DFT results

We ran r²SCAN+rVV10 on Bi2Cu2ScO4Te2 (I4/mmm) and found that its C11 is 148 GPa, its C12 is 86.1 GPa, its C13 is 39.8 GPa, its C33 is 94.9 GPa, its C44 is 30.6 GPa and its C66 is 73.1 GPa.
When AgGa5 (Cmmm) is calculated with r²SCAN (remark: elastically unstable), the C44 is -13.7 GPa, the C55 is -0.3 GPa and the C66 is -1.2 GPa.
When BaCo(SO4)2 (P-1) is calculated with r²SCAN+U, the C45 is -5.1 GPa, the C46 is 4.9 GPa and the C56 is 3.0 GPa.
When Ag2ZrSe2S (C2/m) is calculated with r²SCAN (remark: elastically unstable), the C11 is 94.8 GPa, the C12 is 39.3 GPa, the C13 is 32.0 GPa, the C22 is 81.5 GPa, the C23 is 29.1 GPa and the C33 is 50.5 GPa.
We ran r²SCAN on YCo3Ga2 (Cmmm) and found that its C11 is 213 GPa, its C12 is 59.6 GPa, its C13 is 89.0 GPa, its C22 is 181 GPa, its C23 is 68.6 GPa and its C33 is 242 GPa.
We ran r²SCAN on Y3NiIn3Ga2 (P-62m) and found that its C11 is 153 GPa, its C12 is 43.7 GPa, its C13 is 54.4 GPa, its C33 is 140 GPa and its C44 is 76.0 GPa.
We ran r²SCAN on NaEr(PO4)F (C2/m) and found that its C11 is 207 GPa, its C12 is 52.3 GPa, its C13 is 97.3 GPa, its C22 is 271 GPa, its C23 is 59.6 GPa and its C33 is 201 GPa.
When polar Dion–Jacobson phase CsNdNb2O7 is calculated with r²SCAN, the C44 is 83.2 GPa, the C55 is 27.0 GPa and the C66 is 25.3 GPa.
We ran r²SCAN on AgHgPS4 (Pc) and found that its C46 is -0.1 GPa.
We ran r²SCAN on Sc4CNS2 (P2/m) and found that its C46 is 10.1 GPa.
We ran r²SCAN+U on Ca2CrRuO6 (C2/m) and found that its C44 is 68.6 GPa, its C55 is 117 GPa, its C66 is 55.4 GPa, its C15 is 7.0 GPa, its C25 is -28.1 GPa and its C35 is -16.7 GPa.
We ran r²SCAN on SrHfSiO5 (C2/c) and found that its C44 is 33.5 GPa, its C55 is 91.3 GPa, its C66 is 58.4 GPa, its C15 is 50.3 GPa, its C25 is 5.6 GPa and its C35 is -20.2 GPa.
When NbCl5 (P2_1/c) is calculated with r²SCAN+rVV10, the C44 is 10.9 GPa, the C55 is 8.5 GPa, the C66 is 10.3 GPa, the C15 is 3.3 GPa, the C25 is 0.7 GPa and the C35 is -2.3 GPa.
We ran r²SCAN on CaIrO3-type Al2O3 (remark: elastically unstable) and found that its C11 is 699 GPa, its C12 is 58.7 GPa, its C13 is 128 GPa, its C22 is 511 GPa, its C23 is 98.7 GPa and its C33 is 279 GPa.
We ran r²SCAN+rVV10 on K2Ce2S5 (Cmce) and found that its C11 is 76.8 GPa, its C12 is 17.1 GPa, its C13 is 17.4 GPa, its C22 is 91.1 GPa, its C23 is 50.9 GPa and its C33 is 90.9 GPa.
When Cd2V2O7 (P-1) is calculated with r²SCAN, the C11 is 187 GPa, the C12 is 89.1 GPa, the C13 is 98.5 GPa, the C22 is 186 GPa, the C23 is 72.0 GPa and the C33 is 140 GPa.
We ran r²SCAN on Hf7ZrO16 (P-1) and found that its C44 is 126 GPa, its C55 is 121 GPa, its C66 is 107 GPa, its C14 is -0.7 GPa, its C15 is -32.2 GPa and its C16 is 18.3 GPa.
We ran r²SCAN on Y6Ge3SeS2 (C2/m) and found that its C44 is 65.1 GPa, its C55 is 42.4 GPa, its C66 is 40.1 GPa, its C15 is 10.4 GPa, its C25 is -3.7 GPa and its C35 is -8.0 GPa.
When Cu2Co(AsO4)2 (P-1) is calculated with r²SCAN+U, the C44 is 43.2 GPa, the C55 is 37.4 GPa, the C66 is 64.0 GPa, the C14 is -13.6 GPa, the C15 is 45.6 GPa and the C16 is -19.0 GPa.
We ran r²SCAN on GdAuSn (P6_3mc) and found that its C11 is 158 GPa, its C12 is 78.8 GPa, its C13 is 47.4 GPa, its C33 is 115 GPa and its C44 is 54.8 GPa.
We ran r²SCAN on G-La2Si2O7 (P21/c) and found that its C46 is -7.1 GPa.
We ran r²SCAN on RuGe2 (C2/m) and found that its C11 is 341 GPa, its C12 is 88.6 GPa, its C13 is 95.2 GPa, its C22 is 249 GPa, its C23 is 93.7 GPa and its C33 is 293 GPa.
We ran r²SCAN on Nb4InC2Se (P-6m2) and found that its C11 is 288 GPa, its C12 is 78.8 GPa, its C13 is 136 GPa, its C33 is 289 GPa and its C44 is 113 GPa.
When Co4B3 (C2/c) is calculated with r²SCAN, the C44 is 97.6 GPa, the C55 is 130 GPa, the C66 is 125 GPa, the C15 is 34.9 GPa, the C25 is -38.6 GPa and the C35 is -9.6 GPa.
We ran r²SCAN on SrBiO(BO3) (P2_1/c) and found that its C11 is 118 GPa, its C12 is 59.5 GPa, its C13 is 67.5 GPa, its C22 is 130 GPa, its C23 is 62.6 GPa and its C33 is 136 GPa.
We ran r²SCAN on Mg3Bi (Pm-3m) and found that its C11 is 55.7 GPa, its C12 is 36.6 GPa and its C44 is 17.6 GPa.
We ran r²SCAN on ScCo3Zn9 (C2/m) and found that its C11 is 208 GPa, its C12 is 70.3 GPa, its C13 is 66.6 GPa, its C22 is 156 GPa, its C23 is 113 GPa and its C33 is 146 GPa.
When ScWB4 (Immm) is calculated with r²SCAN, the C11 is 634 GPa, the C12 is 79.5 GPa, the C13 is 147 GPa, the C22 is 655 GPa, the C23 is 146 GPa and the C33 is 427 GPa.
We ran r²SCAN+rVV10 on C11H15N3O5 (P-1) and found that its C24 is 0.5 GPa, its C25 is -0.1 GPa, its C26 is -1.5 GPa, its C34 is -10.7 GPa, its C35 is -2.9 GPa and its C36 is 1.3 GPa.
We ran r²SCAN+rVV10 on SnGeOF2 (C2/m) and found that its C11 is 41.0 GPa, its C12 is 5.3 GPa, its C13 is 25.6 GPa, its C22 is 29.4 GPa, its C23 is 9.7 GPa and its C33 is 59.2 GPa.
We ran r²SCAN on Sc5Sn2Si2 (Cmce) and found that its C44 is 37.1 GPa, its C55 is 44.4 GPa and its C66 is 23.1 GPa.
When MgTiCu4Al2 (P4/mmm) is calculated with r²SCAN, the C11 is 249 GPa, the C12 is 20.9 GPa, the C13 is 98.0 GPa, the C33 is 180 GPa, the C44 is 86.0 GPa and the C66 is 25.0 GPa.